Calculated properties

AgI2O5F (Pc) by DFT-r2SCAN => magnetic moment 0.00 μB per formula unit
NbCo2 (P63/mmc) by optB88-vdW => M_tot per f.u. 0.04 Bohr magnetons
TiRuTaVO8 (Imm2) by DFT (LDA) => magnetic moment 0.13 μB/formula unit
LiNd3CuHf(SO4)4(TeO3)4 (P1) by r2SCAN+U (remark: 4f moments left out; the magnetic order is undecided) => total spin moment 1.00 μB per formula unit
SrCuIO6 (P2/m) by DFT-r2SCAN => total spin moment 0.00 μB/formula unit
Sr2LaFeO6 (R-3) by MS2 (remark: another spin order may be lower) => magnetic moment 3.0 μB/formula unit
NaHSO4 (sodium bisulfate) (Cc) by r2SCAN+rVV10 => net moment 0.00 μB/formula unit
monoclinic LaTaO4 (P21/c) by r2SCANh => total spin moment 0.00 μB/formula unit
Sr2Cu2ThS5 (C2/m) by DFT-HSE06 => magnetic moment 0.00 μB/formula unit
GeSeS (C2/c) by r2SCAN+D4 => total spin moment 0.00 μB/formula unit
K2RuO2F (P-3m1) by DFT-HSE06 (remark: another spin order may be lower) => net magnetic moment 1.00 μB/formula unit
SbBr3 (antimony tribromide) (Pnma) by r2SCAN+D3 => magnetic moment per formula unit 0.00 μB
ScAgSn2 (P4/mmm) by DFT-r2SCAN => total magnetic moment 0.00 μB per formula unit
CsTbMgTe3 (Cmcm) by r2SCAN+rVV10 (remark: 4f moments left out) => magnetic moment 0.00 μB/formula unit
Mn2SnAs2 (P-3m1) by r2SCAN+rVV10 => total spin moment per formula unit 0.00 μB
Li2Rh2Be15 (R-3m) by DFT-PBE => net magnetic moment 0.00 μB/formula unit
Ni12Zn2P7 (R-3) by DFT-r2SCAN => total spin moment 0.00 μB/formula unit
MnFeCoNi (Pmm2) by DFT-PBE (remark: not the ground state) => magnetic moment 3.72 μB per formula unit
NiSnSe (Pca21) by DFT-PBE => total magnetic moment 0.00 μB/formula unit
LiCu4Cd10Ga5S20 (I-4) by DFT-r2SCAN => magnetic moment 0.00 μB per formula unit
(N2Se2S)(CF3SO3) (P21/c) by HSE06+D3 => magnetic moment per formula unit 0.00 μB
LiBaScS3 (Cmcm) by DFT-r2SCAN => M_tot per f.u. 0.00 Bohr magnetons
Ir2Co3NiAl2 (Pmmm) by DFT-r2SCAN (remark: another spin order may be lower) => total spin moment 6.51 μB/formula unit
Sc10CuAu (I4/mmm) by DFT-r2SCAN (remark: doubtful: two programs disagree under PBEsol; another spin order may be lower) => total magnetic moment 8.35 μB per formula unit